Calculated properties

Crystal & Symmetry & Case & Functional & Remark & Result \\
\hline
Ca2Nb2O7 (calcium pyroniobate) & No. 4 & (0 0 1) surface, CaO termination above O & r²SCAN & - & Ca surface-atom displacement along the outward normal, referenced to the slab center -0.23 Å; O surface-atom displacement along the outward normal, referenced to the slab center -0.16 Å \\
NiMnP2O7 & C2 & - & r2SCAN+U & - & O 2p electron count per atom (filled states) 5.1; occupied O 2p band centre relative to the VBM -4.19 eV \\
Zr3Au/GaP(100) Schottky junction & - & - & r2SCAN with HSE06 band edges & this method failed its lab check & Schottky barrier height for electrons 0.96 eV; Schottky barrier height for holes 1.27 eV \\
AgIn4 & No. 87 & - & r²SCAN & - & interband ε_2 at 3 eV 4.8; interband ε_2 at 5 eV 1.6 \\
Tl3In2Cl2Br3 & No. 8 & - & HSE & - & frequency of the lowest Γ-point optical mode (negative values denote imaginary frequencies) 23.86 cm⁻¹ \\
Cs3Pm2BiS6 & C2/m & - & r2SCAN+rVV10 & - & mean atoms-in-molecules (AIM) basin volume for Cs 36.1 Å³; mean atoms-in-molecules (AIM) basin volume for Pm 18.8 Å³; mean atoms-in-molecules (AIM) basin volume for Bi 22.5 Å³; mean atoms-in-molecules (AIM) basin volume for S 32.6 Å³ \\
Lu2Te5O13 & P-1 & - & HSE & - & computed minimum direct band gap 4.31 eV; computed E_g^SOC 4.12 eV; computed lowest direct bandgap including spin-orbit interaction 4.25 eV \\
InP (indium(III) phosphide) & - & point defect Co_In & r2SCAN+rVV10 with HSE06 band edges & further charges may be stable & unpaired-electron count n_unp at a net charge of +2 0.00; unpaired-electron count n_unp at a net charge of 0 2; unpaired-electron count n_unp at a net charge of -1 3 \\
Fm-3m Al(100) on Pnma InSbS3(001) & - & - & r2SCAN+rVV10 & - & shortest film–substrate distance 2.26 Å; interface dipole barrier -0.830 eV \\
Mg5Ga4Al4 & No. 87 & (1 0 0) surface, 7.7 Å thin film & SevenNet-l3i5 (machine-learned potential) & - & surface energy σ 0.6 J m⁻² \\
beta-calcium tetraborate & - & point defect F_O, Wyck. 2a, frac. coords. 0 0.78 0.6 & HSE & further charges may be stable & (+1/−1) CTL above the VBM 5.72 eV; (+1/−1) CTL below the CBM 2.87 eV \\
BaAg2GeSe2S2 & No. 5 & - & r2SCAN+rVV10 & - & mean Ag on-site force constant 51 N/m; mean Ba on-site force constant 61 N/m; mean Ge on-site force constant 238 N/m; mean Se on-site force constant 114 N/m; mean S on-site force constant 119 N/m \\
C30H28S2 & No. 2 & - & r2SCAN+rVV10 & - & m_e* (DOS) 7.7 m0; effective density of states in the conduction band at 300 K 5.3e+20 cm⁻³; ΔE to next CB 0.65 eV; hole mass 2.9 m0; hole density-of-states effective mass 4.4 m0; VB effective density of states at 300 K 2.3e+20 cm⁻³ \\
Ba2AuTe3 & No. 63 & - & r2SCAN+rVV10 & - & mean atoms-in-molecules (AIM) basin volume for Ba 28.8 Å³; mean atoms-in-molecules (AIM) basin volume for Au 27.8 Å³; mean atoms-in-molecules (AIM) basin volume for Te 43.8 Å³ \\
Sr2AlVO5 & No. 46 & - & r2SCAN+U & - & mean phonon frequency ⟨ω⟩ for Sr atoms 147 cm⁻¹; mean phonon frequency ⟨ω⟩ for Al atoms 488 cm⁻¹; mean phonon frequency ⟨ω⟩ for V atoms 288 cm⁻¹; mean phonon frequency ⟨ω⟩ for O atoms 419 cm⁻¹ \\
MnCo2Pb & No. 225 & - & GGA-PBEsol & - & a 6.003 Å; ρ 11.67 g/cc; mean distance to the closest neighbouring atom 2.599 Å; minimum first-shell distance around Co 2.599 Å; maximum distance from Co to its first-shell neighbors 2.599 Å \\